{"formula": "TlSe-type In0.5Ga0.5Te", "xc": "r²SCAN+rVV10", "unit cell volume [Å³]": 477.0, "number of atoms in the cell": 16}